First-principles data

Formula, Symmetry, Functional, Result
K2PaTe3O12, R-3m, r2SCAN meta-GGA, average K Bader charge 0.93 e; average Pa Bader charge 3.00 e; average Te Bader charge 3.32 e; average O Bader charge -1.23 e
ScAu2Sb, P4/mmm, r2SCAN meta-GGA, average Sc Bader charge 1.59 e; average Au Bader charge -0.62 e; average Sb Bader charge -0.36 e
Sr2SnSe4, Ama2, r2SCAN+rVV10, average Sr Bader charge 1.54 e; average Sn Bader charge 1.24 e; average Se Bader charge -1.08 e
SrPd2Ga2, P4/nmm, r2SCAN meta-GGA, average Sr Bader charge 1.42 e; average Pd Bader charge -0.91 e; average Ga Bader charge 0.20 e
Cu6GaSi, P-6m2, r2SCAN meta-GGA, average Cu Bader charge -0.04 e; average Ga Bader charge 0.24 e; average Si Bader charge 0.01 e
Y2ReB6, Pbam, r2SCAN meta-GGA, average Y Bader charge 1.72 e; average Re Bader charge 0.20 e; average B Bader charge -0.61 e
Pr6Ti2O6S7, P21/m, r2SCAN meta-GGA, average Pr Bader charge 2.08 e; average Ti Bader charge 2.16 e; average O Bader charge -1.30 e; average S Bader charge -1.28 e
Y2TiRuSi2, P-4m2, r2SCAN meta-GGA, average Y Bader charge 1.48 e; average Ti Bader charge 1.34 e; average Ru Bader charge -1.12 e; average Si Bader charge -1.59 e
Pb6In10S21, C2/m, r2SCAN meta-GGA, average Pb Bader charge 1.12 e; average In Bader charge 1.43 e; average S Bader charge -1.00 e
ordered Ba0.5Sr0.5Au2, Immm, r2SCAN meta-GGA, average Ba Bader charge 1.37 e; average Sr Bader charge 1.48 e; average Au Bader charge -0.71 e
MgZrZn10, Pmmm, r2SCAN meta-GGA, average Mg Bader charge 1.56 e; average Zr Bader charge 1.43 e; average Zn Bader charge -0.30 e
FrKSe5, Cm, r2SCAN+rVV10, average Fr Bader charge 0.80 e; average K Bader charge 0.82 e; average Se Bader charge -0.32 e